Calculated properties

Crystal & Symmetry & Functional & Volume of the unit cell [Å³] & Number of atoms in the cell & Volume per atom [Å³] \\
\hline
Pt & Fm-3m & r²SCAN & 61.16 & 4 & 15.29 \\